orthorhombic Sc3AsN in Cmcm, no. 63
functional: r²SCAN
total spin moment per formula unit: 0.00 μB

RhVO4 in Cc
functional: r²SCAN
net moment: 0.00 μB/formula unit

monoclinic NiNa2SiO4 in Pc, no. 7
functional: r²SCAN
remark: other calculations of this phase find no net moment
net magnetic moment: 2.0 μB/formula unit

pyrochlore Mo2Gd2O7
functional: GGA-PBEsol
magnetic moment: 18.00 μB per formula unit

rhombohedral VAl3O6 in R-3, no. 148
functional: r2SCAN+U
remark: the magnetic order is undecided
total spin moment: 0.00 μB/formula unit

hexagonal Co3HfP2 in P6/mmm, no. 191
functional: r²SCAN
remark: doubtful; another spin order may be lower
net magnetic moment: 1.38 μB/formula unit

Ta4WC4 in Pnma
functional: r²SCAN
total magnetic moment: 0.00 μB/formula unit

orthorhombic RhRuAs2 in Pmc2_1, no. 26
functional: HSE
total spin moment per formula unit: 0.00 μB

triclinic Mo3CuNa4O12 in P-1, no. 2
functional: r2SCAN+U
total spin moment per formula unit: 0.00 μB

tetragonal Ir2Si3 in P-4c2, no. 116
functional: r²SCAN
magnetic moment: 0.00 μB per formula unit

hexagonal Pb2Cr in P6_222, no. 180
functional: LAK
remark: another spin order may be lower
total magnetic moment: 4.30 μB per formula unit

MgNbCo2 in P4/mmm
functional: GGA-PBEsol
remark: other calculations of this phase find no net moment
magnetic moment: 0.66 μB per formula unit

cubic Ni3K4Si12P8 in Pm-3n, no. 223
functional: r²SCAN
magnetic moment per formula unit: 0.00 μB

orthorhombic PtPdFeMn in Pmm2, no. 25
functional: r²SCAN
remark: not the ground state
net moment per formula unit: 7.93 μB

trigonal MgLuLiN2 in P3m1, no. 156
functional: r²SCAN
total magnetic moment: 0.00 μB/formula unit

hexagonal titanium monohydride in P6_3/mmc, no. 194
functional: r²SCAN
remark: the magnetic order is undecided
total magnetic moment per formula unit: 0.51 μB